DFT results

Formula & Symmetry & Theory & Result \\
\hline
tetragonal SrCaMg$_2$Co$_2$Ga$_4$ & P4/mmm, #123 & DFT-r2SCAN & volume of the conventional unit cell 202.3 Å³; number of atoms in the cell 10; volume per atom 20.23 Å³ \\
orthorhombic TiNb$_2$Pt & Ama2, #40 & PET-OMAD-S (machine-learned potential) & unit cell volume (16 atoms) 262.5 Å³ \\
trigonal Ba$_2$La$_4$Al$_3$Ti$_2$WO$_{18}$ & P$\bar{3}$, #147 & DFT-HSE06 & unit cell volume 353.4 Å³; number of formula units Z 1 \\
thortveitite-type YPS & - & DFT-r2SCAN & cell volume V (Z = 2) 287.0 Å³; volume per atom 13.04 Å³ \\
tetragonal SrRu$_2$Ga$_2$ & I4/mmm, #139 & DFT-PBEsol & unit cell volume 185.9 Å³; number of atoms in the cell 10 \\
orthorhombic SrNi$_2$P$_4$ & Fddd, #70 & DFT-r2SCAN & cell volume V (Z = 8) 933.5 Å³ \\
orthorhombic NiIrB & Fdd2, #43 & DFT-PBE & unit-cell volume (48 atoms) 543.8 Å³ \\
cubic MgZrRhIn & F$\bar{4}$3m, #216 & DFT-r2SCAN & unit cell volume 287.4 Å³; number of atoms in the cell 16 \\